Simulation summary

AuGeSb [F-43m] by r²SCAN => E_form 0.15 eV per atom
LiMo2O4 [C2/c] by r²SCAN+U shifted to the HSE06 gap => calculated onset energy in excess of the band gap Eg 0.08 eV, direct absorption edge (α = 10 μm⁻¹) 1.97 eV, direct absorption coefficient at 589 nm 7.4 per μm, ideal solar cell efficiency η (thickness L = 0.5 μm, direct absorption) 28.8 %
ScTa4B6 [Cmmm], (001) surface, terminated by Ta2B4 over ScTa2B2 and, on the other side, terminated by ScTa2B2 over Ta2B4 by r²SCAN => average surface energy 4.24 J/m2, isotropic part of the mean tensile surface stress 2.0 N/m
Ge3C [R3m] by GGA-PBEsol => elastic stiffness constant C13 53.50 GPa, elastic stiffness constant C33 223.4 GPa, elastic stiffness constant C44 52.92 GPa, isotropic Poisson ratio (VRH) 0.271, empirical Vickers hardness estimate 7.408 GPa, longitudinal sound velocity vl (polycrystalline) 5.284 km s⁻¹